DFT results

C8H6AgN3 (P21/c, no. 14) was studied in r²SCAN+rVV10 shifted to the HSE06 gap, where its index of refraction at 589 nm along a principal axis tilted 26° from a equals 2.04, its RI at 589 nm (61° from the c axis) equals 2.13 and its RI at 589 nm (along b) equals 2.15.
Within r²SCAN+rVV10 shifted to the HSE06 gap, ordered Ga0.5Al0.5F2 (C2/m, no. 12) is found to have a RI at 589 nm (12° from the c axis) of 1.65, an index of refraction at 589 nm along a principal axis tilted 14° from a of 1.71 and a RI at 589 nm (along b) of 1.74.
RbLaCu2F8 (I422) was studied in r²SCAN shifted to the HSE06 gap, where its index of refraction at 589 nm for light polarized perpendicular to the c-axis equals 1.49 and its refractive index n_c at 589 nm equals 1.51.
Within r²SCAN shifted to the HSE06 gap, LaWO4Cl (Pnma) is found to have an index of refraction along a at a wavelength of 589 nm of 2.10, a RI at 589 nm (along b) of 2.05 and a refractive index n_c at 589 nm of 2.09.